Calculated properties

DFT-r2SCAN gives Ni2CuAl (Cmmm) an absorptive part of the interband relative permittivity at 3 eV of 9.6 and an absorptive part of the interband relative permittivity at 5 eV of 10.
LAK gives WRuNi2 (I4/mmm) (remark: doubtful) a mean Fermi speed of 2.334 10⁵ m/s.
DFT-r2SCAN gives Mn2AsP (Pmma) a Drude plasma energy ħΩ_p of 5.15 eV, a root mean square (RMS) electron velocity on the Fermi surface of 6.21 ×10⁵ m/s, an electrical resistivity times electron MFP of 12.2 ×10⁻¹⁶ Ω m², a minimum plasma energy ħω_p of 4.89 eV, a largest principal plasma frequency of 5.61 eV and a resistivity scaling figure of merit ρλ for the best axis of 10.2 ×10⁻¹⁶ Ω m².
r2SCAN and r2SCAN+rVV10 gives Ca5Al2Sb6 (Pbam) an electronic dielectric constant of 11.8, an ε_ion of 5.96, a refractive index of 3.44, a Δn of 0.344, a reflectivity below the band gap of 0.302 and an electronic polarizability volume of 70.3 Å³ per formula unit.
rev-vdW-DF2 gives CaCdGe (P-62m) an atomic volume of 22.8 A^3/atom.
DFT-r2SCAN gives β-Cu2V2O7 (C2/c) (at 300 K) a median phonon group velocity (heat-carrying modes) of 2.4 km s⁻¹.
r2SCAN+rVV10 gives Th2SbON (I-4m2) a bulk modulus of 107 GPa.
DFT-PBEsol predicts that SrCa5Te6 (C2/m) has a harmonic average of the effective mass of holes over crystal directions of 0.307 m0, a VRH shear modulus G of 24.64 GPa, a polycrystalline Young's modulus (Hill) of 61.22 GPa, a Poisson's ratio (Voigt–Reuss–Hill average) of 0.242 and a longitudinal acoustic velocity (polycrystalline average) of 3.986 km s⁻¹.
DFT-HSE06 gives Zn4MnS5 (P3m1) a theoretical smallest direct gap of 3.08 eV.
r2SCAN with HSE06 band edges predicts that α-CuInSe2 has a p-type pinning level above the valence band edge of -0.17 eV and an n-type pinning energy below the conduction band minimum of -0.20 eV.
PET-OMat-S (machine-learned potential) predicts that SnGe2N4 (Imma) (+0.5% biaxial strain in the (010) plane) has a strain-induced change in total energy of 0.733 meV/atom and a half-trace of the in-plane stress tensor (compression negative) of 2.190 GPa.
DFT-r2SCAN gives LiNbAs2O7 (P1) an electron DOS effective mass of 5.2 m0, an effective DOS N_c (T = 300 K) of 3e+20 per cm³, a splitting between the lowest and second-lowest conduction bands of 0.93 eV, an effective hole mass of 2.7 m0, a hole density-of-states effective mass of 4.6 m0 and a N_V (300 K) of 2.5e+20 per cm³.
MS-B86bl gives Ba3Fe2O8 (R-3m) (remark: doubtful: it includes the strain energy of another functional's geometry) a ΔH_f of -1.89 eV/atom.
DFT-PBEsol predicts that Ag6Cu (R-3) has a stiffness matrix element C33 of 193.3 GPa, a stiffness matrix element C44 of 27.51 GPa, a Poisson's ratio (Voigt–Reuss–Hill average) of 0.385, a longitudinal acoustic velocity (polycrystalline average) of 3.943 km s⁻¹, a S-wave velocity of the polycrystalline material of 1.703 km s⁻¹ and an elastic Debye temperature θ_D of 227.5 K.
TPSS predicts that Hf2Ta3N4 (P-3m1) has a theoretical band gap of 0.00 eV.
DFT-r2SCAN predicts that LaTi2Pt2 (I4/mmm) has an electronic density of states N(E_F) with SO coupling of 0.78 per eV per atom and a binding energy per atom relative to free atoms (SOC included) of 5.65 eV/atom.
DFT-r2SCAN gives RbHo2Cu3S5 (Cmcm) an average partial charge on rubidium by Bader partitioning of 0.82 e, an average partial charge on holmium by Bader partitioning of 1.92 e, an average partial charge on copper by Bader partitioning of 0.46 e and an average partial charge on sulfur by Bader partitioning of -1.20 e.
DFT-r2SCAN gives Mg5Au2Cd4 (C2/m) a ΔH_f of -0.28 eV/atom.
DFT-r2SCAN gives K3Nb(O2)4 (I-42m) an average partial charge on potassium by Bader partitioning of 0.88 e, an average partial charge on niobium by Bader partitioning of 2.76 e and an average partial charge on oxygen by Bader partitioning of -0.68 e.
r2SCAN+U and HSE06 predicts that Li2NiW2O8 (P-1) has an electronic dielectric constant of 4.18, an ε_ion of 9.03, a refractive index of 2.05, a Δn of 0.100, a reflectivity below the band gap of 0.118 and an electronic polarizability volume of 16.5 Å³ per formula unit.
DFT-HSE06 gives Ga2AlN3 (Imm2) an atomic volume of 11.0 A^3/atom.
DFT-r2SCAN gives YPd2In (Fm-3m) a ħω_max of 23 meV.
DFT-r2SCAN predicts that Sc6Rh5Sn (Immm) has an electronic density of states N(E_F) with SO coupling of 0.40 per eV per atom.
r2SCAN+rVV10 and r2SCAN gives SrSc2Te4 (Pnma) an averaged LO-phonon energy E_LO of 26 meV.